{"compound": "pyrite-type platinum dibismuthide", "method": "PBE", "volume of the conventional unit cell [Å³]": 323.6, "number of formula units Z": 4}
{"compound": "BaClBr", "space_group": "P4/nmm", "method": "HSE06", "unit cell volume [Å³]": 213.8, "number of atoms in the cell": 6}
{"compound": "FeNi4Ge3", "space_group": "#123", "method": "PET-OMat-S (machine-learned potential)", "volume of the conventional unit cell [Å³]": 100.9, "number of formula units Z": 1}
{"compound": "KIn2Ga", "space_group": "#216", "method": "PBEsol", "unit cell volume (16 atoms) [Å³]": 405.3, "volume per atom [Å³]": 25.33}
{"compound": "Y2AsN", "space_group": "#123", "method": "LDA", "conventional cell volume (4 atoms) [Å³]": 74.94}
{"compound": "W2PdPtNi2", "space_group": "P4mm", "method": "PET-OMat-S (machine-learned potential)", "cell volume V [Å³]": 84.16, "number of atoms in the cell": 6}
{"compound": "Ca2YbCu2O4Cl2", "space_group": "#139", "method": "r2SCAN+U", "conventional cell volume [Å³]": 317.7, "number of formula units Z": 2}
{"compound": "NbMoS4", "space_group": "#160", "method": "GFN1-xTB (tight binding)", "remark": "doubtful: it relaxed to a cell whose proportions differ from the given one's by over 8%", "unit-cell volume (hexagonal axes) [Å³]": 301.8, "number of atoms in the cell": 18}
{"compound": "ZnGa2GeO6", "space_group": "R3", "method": "r²SCAN", "conventional cell volume (hexagonal axes) [Å³]": 293.1, "number of atoms in the cell": 30, "volume per atom [Å³]": 9.770}
{"compound": "BeMn3Se4", "space_group": "#160", "method": "PET-OMat-S (machine-learned potential)", "remark": "not the ground state", "unit cell volume (hexagonal axes, 24 atoms) [Å³]": 569.2, "volume per atom [Å³]": 23.72}
{"compound": "As4O4SeTe", "space_group": "#12", "method": "PBE", "cell volume V (Z = 2) [Å³]": 383.9, "volume per atom [Å³]": 19.19}
{"compound": "AcP5", "space_group": "P21/m", "method": "r²SCAN", "volume of the unit cell (Z = 2) [Å³]": 282.6}
{"compound": "CsVMoO6", "space_group": "#74", "method": "PBE+U", "unit cell volume [Å³]": 531.7, "number of formula units Z": 4}
{"compound": "TaAg5Pt3", "space_group": "Imm2", "method": "TM", "unit cell volume [Å³]": 291.4, "number of formula units Z": 2}
{"compound": "Zr3Sn", "space_group": "#194", "method": "PET-OMat-S (machine-learned potential)", "unit-cell volume [Å³]": 178.7, "number of formula units Z": 2}
{"compound": "rhombohedral BaBiO3", "space_group": "R-3", "method": "optB88-vdW", "cell volume V (hexagonal axes, Z = 6) [Å³]": 522.2}
{"compound": "CoCu5", "space_group": "#123", "method": "r²SCAN", "volume of the conventional unit cell [Å³]": 68.19, "number of formula units Z": 1}
{"compound": "ordered Sn0.5Ge0.5O2", "space_group": "#113", "method": "PBEsol", "unit cell volume [Å³]": 129.4, "number of atoms in the cell": 12, "volume per atom [Å³]": 10.78}
{"compound": "YPO4", "space_group": "I41/a", "method": "r²SCAN", "cell volume (24 atoms) [Å³]": 259.9}
{"compound": "WNbSSe3", "space_group": "#156", "method": "GFN1-xTB (tight binding)", "remark": "doubtful: it relaxed to a cell whose proportions differ from the given one's by over 8%", "volume of the conventional unit cell [Å³]": 107.0, "number of formula units Z": 1}
{"compound": "NiAs-type TiAs", "space_group": "P63/mmc", "method": "PET-OMAD-S (machine-learned potential)", "conventional cell volume [Å³]": 68.20, "number of atoms in the cell": 4}
{"compound": "TaNbMoNi", "space_group": "#216", "method": "r²SCAN", "volume of the conventional unit cell [Å³]": 249.6, "number of atoms in the cell": 16}
{"compound": "Heusler YMgZn2", "method": "r²SCAN", "unit cell volume [Å³]": 313.0, "number of atoms in the cell": 16}
{"compound": "PdCu2Zn4", "space_group": "#139", "method": "r²SCAN", "unit cell volume [Å³]": 200.8, "number of atoms in the cell": 14, "volume per atom [Å³]": 14.34}
{"compound": "CO2-III", "space_group": "Cmce", "method": "r2SCAN+D3(BJ)", "volume of the conventional unit cell (Z = 4) [Å³]": 162.8}
{"compound": "Lu2S2BrI", "space_group": "#25", "method": "HSE06+D3", "volume of the unit cell [Å³]": 187.7, "number of formula units Z": 1, "volume per atom [Å³]": 31.28}
{"compound": "alpha-manganese sulfide", "space_group": "#225", "method": "rev-vdW-DF2", "remark": "not the ground state", "cell volume (8 atoms) [Å³]": 126.5, "volume per atom [Å³]": 15.81}
{"compound": "La3BiO3", "space_group": "#12", "method": "r²SCAN", "cell volume V [Å³]": 630.3, "number of atoms in the cell": 28}
{"compound": "GaB2NSb2", "space_group": "P3m1", "method": "PET-MAD-S 1.6 (machine-learned potential)", "cell volume [Å³]": 97.37, "number of formula units Z": 1, "volume per atom [Å³]": 16.23}
{"compound": "wurtzite-stannite Cu2CdGeS4", "space_group": "Pmn21", "method": "r²SCAN", "unit-cell volume (Z = 2) [Å³]": 316.6}
{"compound": "pyrite-type HInO2", "method": "PET-OMat-S+D3(BJ) (machine-learned potential)", "unit cell volume [Å³]": 154.1, "number of formula units Z": 4}
{"compound": "Pt3Rh", "space_group": "#194", "method": "PBEsol", "unit cell volume (8 atoms) [Å³]": 117.9}